Simulation summary

crystal, space group, method, result
Ca2Ir5SnSi2, P4/mbm, DFT (r2SCAN), electric field gradient Vzz at Si -1.90 ×10²¹ V/m²
C8H17BrN2, P21, r²SCAN+rVV10, electric field gradient Vzz at Br -1.06 ×10²¹ V/m²; Br quadrupolar asymmetry parameter ηQ 0.86; magnitude of e²qQ/h at the Br site 7.94 MHz; highest-frequency Br NQR line 4.44 MHz